rocksalt RbCl by vdW-DF3-opt2 -> zone-center TO phonon frequency 125 cm⁻¹; vs experiment: zone-centre TO phonon 119 cm⁻¹ (far-infrared spectroscopy)